First-principles data

When CoAgAl2 in P3m1 is calculated with MACE-MPA-0 (machine-learned potential), the unit cell volume (Z = 3) is 178.6 Å³. We ran PBE on RuIr2NbO8 in Cmmm and found that its unit cell volume is 268.0 Å³, its number of formula units Z is 2 and its volume per atom is 11.17 Å³. We ran SCAN+rVV10 on Ga2N4SiZn in I-42m, tetragonal and found that its unit cell volume is 171.7 Å³ and its number of formula units Z is 2. We ran r2SCAN on Ti2TaNb3Mo10 in Pmmm and found that its unit cell volume is 258.7 Å³ and its number of formula units Z is 1. When Au4Pd3Ti2 in C2/m, monoclinic is calculated with r2SCAN, the unit cell volume (18 atoms) is 287.3 Å³. We ran HSE03 on SnTi3 in Pm-3n, cubic and found that its unit cell volume is 142.2 Å³ and its number of atoms in the cell is 8. When BrCl5CrMn2 in Pmn21, orthorhombic is calculated with r2SCAN+U, the unit cell volume (Z = 2) is 430.7 Å³ and the volume per atom is 23.93 Å³. We ran r2SCAN on Ag2Zr in I4/mmm, tetragonal and found that its unit cell volume (Z = 2) is 113.3 Å³. When Hf5Ta4Ti in P4/mmm, tetragonal is calculated with r2SCAN, the unit cell volume (10 atoms) is 199.7 Å³. We ran r2SCAN+rVV10 on CoTeBr in C2/m and found that its unit cell volume (12 atoms) is 278.2 Å³ and its volume per atom is 23.18 Å³. When Zr4BN2 in C2/m is calculated with r2SCAN, the unit cell volume (Z = 2) is 207.3 Å³. When BaN2 in C2/c is calculated with PET-OMat-S (machine-learned potential), the unit cell volume (12 atoms) is 232.3 Å³. We ran PBEsol on CNbSiZr in P63mc, hexagonal and found that its unit cell volume is 116.6 Å³ and its number of formula units Z is 2. When Fe2Al5Ge3 in R-3m is calculated with r2SCAN, the unit cell volume (hexagonal axes) is 510.6 Å³ and the number of formula units Z is 3. When AlPdPt2 in Fmmm, orthorhombic is calculated with HSE06, the unit cell volume (32 atoms) is 466.8 Å³ and the volume per atom is 14.59 Å³. When Cd3O2Cl2 in P21/c is calculated with r2SCAN, the unit cell volume is 259.3 Å³ and the number of atoms in the cell is 14. When thortveitite-type In2Ge2O7 in C2/m is calculated with PET-MAD-S 1.6+D3(BJ) (machine-learned potential), the unit cell volume (22 atoms) is 283.1 Å³. We ran PBEsol on Ge6S2SeTe3 in C2/m and found that its unit cell volume (24 atoms) is 543.9 Å³. When rock-salt potassium bromide is calculated with WC, the unit cell volume is 284.4 Å³ and the number of formula units Z is 4. We ran r2SCAN on rock-salt barium selenide in Fm-3m, cubic and found that its unit cell volume (8 atoms) is 293.4 Å³. We ran r2SCAN+rVV10 on NaPSe4Zn in I-4, tetragonal and found that its unit cell volume (14 atoms) is 377.6 Å³. We ran MACE-MPA-0 (machine-learned potential) on CdO3Zn2 in C2, monoclinic and found that its unit cell volume is 330.9 Å³ and its number of formula units Z is 4. We ran PBEsol on In3P2Sb in Imm2, orthorhombic and found that its unit cell volume (12 atoms) is 336.5 Å³. We ran PBEsol on Al2Ga2SbAs3 in Cmm2 and found that its unit cell volume is 388.5 Å³ and its number of formula units Z is 2. We ran r2SCAN on B4Cs2Mg5N8 in C2/c, monoclinic and found that its unit cell volume is 1264 Å³ and its number of atoms in the cell is 76. We ran r2SCAN on B3P2Sb in P3m1 and found that its unit cell volume is 82.45 Å³, its number of atoms in the cell is 6 and its volume per atom is 13.74 Å³. When CoGe2IrLa in I-4m2, tetragonal is calculated with r2SCAN, the unit cell volume (10 atoms) is 179.6 Å³ and the volume per atom is 17.96 Å³. We ran PBEsol on As7Ga8Sb in I-42m, tetragonal and found that its unit cell volume is 748.6 Å³ and its number of formula units Z is 2. We ran PET-OMAD-S (machine-learned potential) on GeIrNiSi in Pmc21, orthorhombic and found that its unit cell volume (8 atoms) is 109.2 Å³. When La3SnAs in Pnma is calculated with r2SCAN+rVV10, the unit cell volume is 639.2 Å³ and the number of atoms in the cell is 20. We ran r2SCAN+D3(BJ) on BiO6ScSr2 in I4/m, tetragonal and found that its unit cell volume (20 atoms) is 273.3 Å³. We ran PET-OMat-S (machine-learned potential) on La4Ag3Sn in I4/mmm and found that its unit cell volume (Z = 2) is 461.8 Å³.